Calculated properties

Within GGA-PBEsol, BeCdP₄Si₂ in I4̄, No. 82 is found to have a hole mass (harmonic mean over directions) of 0.304 m_e, a shear modulus (Hill average) of 52.13 GPa, a Young's modulus (Hill average) of 130.9 GPa, an elastic constant C11 of 138.0 GPa, an elastic constant C12 of 62.52 GPa and an elastic constant C13 of 66.11 GPa.

Within HLE16, AlGePS in P3m1, No. 156 is found to have a hole mass (harmonic mean over directions) of 0.827 m_e.

Cd₂Hg₂S₃Se in Pmm2, No. 25 was studied in TASK, where its hole mass (harmonic mean over directions) equals 0.303 m_e.

orthorhombic-I HfO₂ in Pbca, No. 61 was studied in AK13, where its hole mass (harmonic mean over directions) equals 2.494 m_e.

Within BLYP, ZnCd7S8 in Cm is found to have a hole mass (harmonic mean over directions) of 0.375 m_e.

Within DFT-LDA, calcium aluminum carbide (CaAl₂C₂) in P3̄m1, No. 164 is found to have a hole mass (harmonic mean over directions) of 0.476 m_e.

rubidium silver selenide (RbAgSe) in P4/nmm, No. 129 was studied in r2SCAN meta-GGA (remark: doubtful), where its hole mass (harmonic mean over directions) equals 0.819 m_e.

magnesium zinc oxide (MgZn₅O₆) in P3̄m1, No. 164 was studied in WC, where its hole mass (harmonic mean over directions) equals 1.013 m_e.

RbTaOIBr3 in P1 was studied in r2SCAN+D3(BJ) (remark: doubtful), where its hole mass (harmonic mean over directions) equals 1.149 m_e.

CaHgBr2 in R-3m was studied in GGA-PBEsol, where its hole mass (harmonic mean over directions) equals 1.687 m_e, its shear modulus (Hill average) equals 4.49 GPa, its Young's modulus (Hill average) equals 11.33 GPa, its elastic constant C11 equals 23.75 GPa and its elastic constant C12 equals 5.64 GPa.

Within r2SCAN+SOC, KZrSe2F in P21/m (remark: doubtful) is found to have a hole mass (harmonic mean over directions) of 0.469 m_e.

RbSeO4F in P-1 (on the lattice of RbSO4F) was studied in r2SCAN meta-GGA (remark: doubtful), where its hole mass (harmonic mean over directions) equals 6.409 m_e.

Cs₂IN₃ in P4/mbm, No. 127 was studied in r2SCAN meta-GGA (remark: doubtful), where its hole mass (harmonic mean over directions) equals 4.478 m_e.

Within HISS+SOC, Rb2TaNbS6 in Imm2 is found to have a hole mass (harmonic mean over directions) of 0.872 m_e.

Within DFT-LDA, CS2 in Cmce (at 3 GPa) is found to have a hole mass (harmonic mean over directions) of 0.739 m_e.

Within DFT-LDA, AgBC₄N₄ in P4̄3m, No. 215 (remark: doubtful) is found to have a hole mass (harmonic mean over directions) of 5.573 m_e.